La2Sn1.8Zr0.2O7 [Fd-3m], random substitutional alloy | HSE06 hybrid DFT | calculated band gap 4.60 eV
CuNpF6 [P-1] | r2SCAN+U | calculated band gap 1.06 eV